Hg3SiS2F6 (space group P-3m1) by r²SCAN+rVV10 -> net magnetic moment 0.00 μB per formula unit